DFT results

crystal	space group	method	plasma energy (a) [eV]	plasma energy (c) [eV]
hexagonal Pa1 Pt3	P63/mmc, no. 194	r2SCAN	3.6	3.0
LaRhBN	P4/nmm	r2SCAN	4.0	3.7